{"compound": "elpasolite Rb₂NaGdF₆", "method": "DFT-r2SCAN", "magnetisation μ0M [T]": 0.46}
{"compound": "ZrFe₄Ga", "space_group": "F4̄3m", "method": "DFT-r2SCAN", "wavelength of the reflectance dip [nm]": 440, "reflectance at the dip [%]": 48}
{"compound": "In₂Ga₄Te₃S₃", "space_group": "Cm", "method": "r2SCAN+D3(BJ)", "formation energy [eV per atom]": -0.55}
{"compound": "In0.6875Ga0.3125As0.625P0.375/CdS on InP(110)", "method": "HSE06+SOC", "remark": "this method failed a lab check: barrier for electrons", "conduction band discontinuity ΔEc (positive if higher in CdS) [eV]": -0.000463}
{"compound": "AgIn3As2S2", "space_group": "P-4m2", "method": "r2SCAN+rVV10", "convex hull distance ΔE_hull [meV atom⁻¹]": 42, "atomisation energy per atom [eV per atom]": 3.36, "D_calc [g/cm^3]": 5.29}
{"compound": "NiCoS4", "space_group": "P21/c", "method": "DFT-r2SCAN", "magnetic moment on the cobalt atom [μB]": 1.10}
{"compound": "SrMg₂InSn", "space_group": "I4mm", "method": "HISS+SOC", "lowest zone-center optical phonon frequency (negative if imaginary) [1/cm]": 75.19}
{"compound": "indium impurity on the Si site at a graded Si(001)/SiO₂ interface", "system": "impurity sheet density 1.69×10¹⁴ cm⁻²", "method": "DFT-HSE06", "remark": "a lone dopant may differ; an idealized interface; this method failed its lab check", "ΔE_seg (bulk Si → interface) [eV]": -0.42}
{"compound": "Y₂IrO₆", "space_group": "P2₁/c", "system": "(010) surface, O-terminated, with O and Y beneath, from the bulk band edges", "method": "DFT-HSE06", "conduction band minimum below the vacuum level [eV]": 5.32}
{"compound": "Sr₂CuGe", "space_group": "P2₁/m", "method": "DFT-r2SCAN", "compression modulus [GPa]": 30}
{"compound": "Y4In2O", "space_group": "P21/m", "system": "neutral Y vacancy, site 4f at 0.46 0.5 0.72, Y-rich", "method": "DFT-r2SCAN", "formation energy of the unrelaxed defect [eV]": 3.09, "variation of the total magnetic moment [μB]": -0.5}
{"compound": "ilmenite-type CaSnO₃", "system": "substitutional Fe on the Sn site (Fe(Sn)), site fraction 1/8", "method": "mBEEF", "total spin moment ms of the cell [μB]": 2, "highest spin moment of any atom [μB]": 1.807}